DFT results

MoRu3 in Pmmn by DFT-r2SCAN → elastic constant (C44) 153 GPa, elastic constant (C55) 174 GPa, elastic constant (C66) 170 GPa
Ni2Al in Pnma by DFT-r2SCAN → states at the Fermi level 0.57 per eV per atom
SrAl2O(BO3)2 in R-3c by DFT-r2SCAN → vibrational free energy (50 K) 100 meV/atom, vibrational free energy (100 K) 98 meV/atom, vibrational free energy (200 K) 90 meV/atom, vibrational free energy (298 K) 76 meV/atom, vibrational free energy (600 K) 3 meV/atom, vibrational free energy (1000 K) -143 meV/atom
Mo6IrAl in P4/mmm by PET-MAD-S 1.6 (machine-learned potential) → bulk modulus 203 GPa
TaRu3 in I4/mmm by DFT-r2SCAN → permittivity at 633 nm (ε1) -4.3, permittivity at 633 nm (ε2) 32
Y5Si3N9 in Cmce by DFT-r2SCAN → energy above hull 75 meV/atom, cohesive energy 6.20 eV/atom, density 5.06 g/cm³
MnTa2F12 in P-1, isolated sheet, 1-layer by DFT (LDA) → largest spin moment on one atom 4.570 μB
Sc2HfP2 in P4/mbm, Se substituting for P, 1 in 16 by DFT-HSE06 (remark: doubtful: it includes the strain energy of another functional's geometry) → substitution energy 0.26 eV
Bi2Sb4O8Te in P-1 by MACE-MPA-0 (machine-learned potential) → bulk modulus 11 GPa
HgZnS2(112) surface in P-4m2, top layer S, then HgZn, from the bulk band edges by DFT-HSE06 → surface ionization energy 6.26 eV
Tl(0001) on top of Rb2Te(111) by r²SCAN+rVV10 → shortest distance across 3.42 Å, interface dipole 1.76 eV
BaCrF5 in C2/c by r²SCAN+U → Curie Weiss temperature -11 K